Computed values

Within PBEsol+DMFT at 600 K, paramagnetic, βII-Li2CoSiO4 (double counting: following, kelvin: 600) is found to have a PM-phase electronic gap within DMFT of 5.5 eV, a maximum persistent local magnetic moment along one axis in the paramagnetic state (DMFT) of 2.9 μB and a highest DMFT-calculated instantaneous local moment along the quantization axis of 2.89 μB.
monoclinic Mn2O3 (space group C2/c, No. 15) (double counting: following, kelvin: 600) was studied in PBEsol+DMFT at 600 K, paramagnetic, where its PM-phase electronic gap within DMFT equals 1.2 eV, its maximum persistent local magnetic moment along one axis in the paramagnetic state (DMFT) equals 3.9 μB and its highest DMFT-calculated instantaneous local moment along the quantization axis equals 3.97 μB. As measured, Mn2O3 (ζ, perovskite, P-1) has a band gap of 0.45 eV (direct).
monoclinic MnB2O4 (space group P21, No. 4) (double counting: following, kelvin: 600) was studied in PBEsol+DMFT at 600 K, paramagnetic, where its PM-phase electronic gap within DMFT equals 6.2 eV, its maximum persistent local magnetic moment along one axis in the paramagnetic state (DMFT) equals 4.9 μB and its highest DMFT-calculated instantaneous local moment along the quantization axis equals 4.89 μB.
hexagonal Rb3V2Br9 (space group P63/mmc, No. 194) (double counting: following, kelvin: 600) was studied in PBEsol+DMFT at 600 K, paramagnetic, where its PM-phase electronic gap within DMFT equals 0.4 eV, its maximum persistent local magnetic moment along one axis in the paramagnetic state (DMFT) equals 2.1 μB and its highest DMFT-calculated instantaneous local moment along the quantization axis equals 2.32 μB.
Within PBEsol+DMFT at 600 K, paramagnetic, Cs2CoAs2 (space group Amm2) (double counting: following, kelvin: 600) is found to have a PM-phase electronic gap within DMFT of 0.0 eV, a DFT+DMFT mass enhancement factor of 3.0, an electronic specific heat coefficient γ per formula unit from dynamical mean-field theory of 52.7 mJ/(mol K²), a maximum persistent local magnetic moment along one axis in the paramagnetic state (DMFT) of 1.0 μB and a highest DMFT-calculated instantaneous local moment along the quantization axis of 1.54 μB.
Within PBEsol+DMFT at 600 K, paramagnetic, orthorhombic Li2MnCl4 (space group Cmmm, No. 65) (double counting: following, kelvin: 600) is found to have a PM-phase electronic gap within DMFT of 5.0 eV and a maximum persistent local magnetic moment along one axis in the paramagnetic state (DMFT) of 4.9 μB.
Within PBEsol+DMFT at 600 K, paramagnetic, orthorhombic Cr2SiO4 (space group Fddd, No. 70) (double counting: following, kelvin: 600) is found to have a PM-phase electronic gap within DMFT of 2.5 eV, a maximum persistent local magnetic moment along one axis in the paramagnetic state (DMFT) of 3.9 μB and a highest DMFT-calculated instantaneous local moment along the quantization axis of 3.93 μB.
monoclinic LiNiCrO3 (space group C2/m, No. 12) (double counting: following, kelvin: 600) was studied in PBEsol+DMFT at 600 K, paramagnetic, where its PM-phase electronic gap within DMFT equals 2.8 eV, its maximum persistent local magnetic moment along one axis in the paramagnetic state (DMFT) equals 2.9 μB and its highest DMFT-calculated instantaneous local moment along the quantization axis equals 3.05 μB.
Within PBEsol+DMFT at 600 K, paramagnetic, Ba2MnRhO6 (space group C2/m) (double counting: following, kelvin: 600) is found to have a PM-phase electronic gap within DMFT of 0.0 eV, a maximum persistent local magnetic moment along one axis in the paramagnetic state (DMFT) of 2.7 μB and a highest DMFT-calculated instantaneous local moment along the quantization axis of 3.01 μB.
Within PBEsol+DMFT at 600 K, paramagnetic, orthorhombic La2Mn2O5 (space group Cmcm, No. 63) (double counting: following, kelvin: 600) is found to have a PM-phase electronic gap within DMFT of 3.0 eV, a maximum persistent local magnetic moment along one axis in the paramagnetic state (DMFT) of 4.8 μB and a highest DMFT-calculated instantaneous local moment along the quantization axis of 4.84 μB.
Within PBEsol+DMFT at 600 K, paramagnetic, orthorhombic Mg2CoO3 (space group Immm, No. 71) (double counting: following, kelvin: 600) is found to have a PM-phase electronic gap within DMFT of 4.8 eV, a maximum persistent local magnetic moment along one axis in the paramagnetic state (DMFT) of 2.9 μB and a highest DMFT-calculated instantaneous local moment along the quantization axis of 2.90 μB.
Within PBEsol+DMFT at 600 K, paramagnetic, Sr2RuO3Cl (space group P4/nmm) (double counting: following, kelvin: 600) is found to have a PM-phase electronic gap within DMFT of 0.0 eV, a DFT+DMFT mass enhancement factor of 1.8, an electronic specific heat coefficient γ per formula unit from dynamical mean-field theory of 22.7 mJ/(mol K²), a maximum persistent local magnetic moment along one axis in the paramagnetic state (DMFT) of 0.5 μB and a highest DMFT-calculated instantaneous local moment along the quantization axis of 1.38 μB.
LiMnRuBr6 (space group P312) (double counting: following, kelvin: 600) was studied in PBEsol+DMFT at 600 K, paramagnetic, where its PM-phase electronic gap within DMFT equals 0.5 eV and its maximum persistent local magnetic moment along one axis in the paramagnetic state (DMFT) equals 4.8 μB.
Within PBEsol+DMFT at 600 K, paramagnetic, monoclinic MnS2O7 (space group C2, No. 5) (double counting: following, kelvin: 600) is found to have a PM-phase electronic gap within DMFT of 5.6 eV, a maximum persistent local magnetic moment along one axis in the paramagnetic state (DMFT) of 4.9 μB and a highest DMFT-calculated instantaneous local moment along the quantization axis of 4.88 μB.
Within PBEsol+DMFT at 600 K, paramagnetic, BeCrCl4 (space group P42/mcm) (double counting: following, kelvin: 600) is found to have a PM-phase electronic gap within DMFT of 1.9 eV, a maximum persistent local magnetic moment along one axis in the paramagnetic state (DMFT) of 4.0 μB and a highest DMFT-calculated instantaneous local moment along the quantization axis of 4.04 μB.
rhombohedral AlCrCl6 (space group R3, No. 146) (double counting: following, kelvin: 600) was studied in PBEsol+DMFT at 600 K, paramagnetic, where its PM-phase electronic gap within DMFT equals 2.4 eV, its maximum persistent local magnetic moment along one axis in the paramagnetic state (DMFT) equals 3.1 μB and its highest DMFT-calculated instantaneous local moment along the quantization axis equals 3.22 μB.
triclinic FePS3 (space group P-1, No. 2) (double counting: following, kelvin: 600) was studied in PBEsol+DMFT at 600 K, paramagnetic, where its PM-phase electronic gap within DMFT equals 1.2 eV, its maximum persistent local magnetic moment along one axis in the paramagnetic state (DMFT) equals 3.8 μB and its highest DMFT-calculated instantaneous local moment along the quantization axis equals 3.80 μB.
trigonal NaMnTiBr6 (space group P312, No. 149) (double counting: following, kelvin: 600) was studied in PBEsol+DMFT at 600 K, paramagnetic, where its PM-phase electronic gap within DMFT equals 0.8 eV, its maximum persistent local magnetic moment along one axis in the paramagnetic state (DMFT) equals 4.8 μB and its highest DMFT-calculated instantaneous local moment along the quantization axis equals 4.86 μB.
Within PBEsol+DMFT at 600 K, paramagnetic, monoclinic CaCr2O4 (space group P21/m, No. 11) (double counting: following, kelvin: 600) is found to have a PM-phase electronic gap within DMFT of 2.6 eV, a maximum persistent local magnetic moment along one axis in the paramagnetic state (DMFT) of 2.9 μB and a highest DMFT-calculated instantaneous local moment along the quantization axis of 3.05 μB.
Ca4MnO5 (space group I4/m) (double counting: following, kelvin: 600) was studied in PBEsol+DMFT at 600 K, paramagnetic, where its PM-phase electronic gap within DMFT equals 4.4 eV, its maximum persistent local magnetic moment along one axis in the paramagnetic state (DMFT) equals 4.9 μB and its highest DMFT-calculated instantaneous local moment along the quantization axis equals 4.88 μB.
Within PBEsol+DMFT at 600 K, paramagnetic, Li2CrI4 (space group C2/m) (double counting: following, kelvin: 600) is found to have a PM-phase electronic gap within DMFT of 0.9 eV, a maximum persistent local magnetic moment along one axis in the paramagnetic state (DMFT) of 4.1 μB and a highest DMFT-calculated instantaneous local moment along the quantization axis of 4.13 μB.
monoclinic LaBiMn2O6 (space group Cc, No. 9) (double counting: following, kelvin: 600) was studied in PBEsol+DMFT at 600 K, paramagnetic, where its PM-phase electronic gap within DMFT equals 0.2 eV, its maximum persistent local magnetic moment along one axis in the paramagnetic state (DMFT) equals 3.9 μB and its highest DMFT-calculated instantaneous local moment along the quantization axis equals 4.01 μB.
Within PBEsol+DMFT at 600 K, paramagnetic, monoclinic Na2FeO3 (space group C2/m, No. 12) (double counting: following, kelvin: 600) is found to have a PM-phase electronic gap within DMFT of 0.6 eV, a maximum persistent local magnetic moment along one axis in the paramagnetic state (DMFT) of 3.9 μB and a highest DMFT-calculated instantaneous local moment along the quantization axis of 3.98 μB.
Within PBEsol+DMFT at 600 K, paramagnetic, tetragonal Mn2SiO4 (space group I-42d, No. 122) (double counting: following, kelvin: 600) is found to have a PM-phase electronic gap within DMFT of 4.1 eV, a maximum persistent local magnetic moment along one axis in the paramagnetic state (DMFT) of 4.8 μB and a highest DMFT-calculated instantaneous local moment along the quantization axis of 4.86 μB.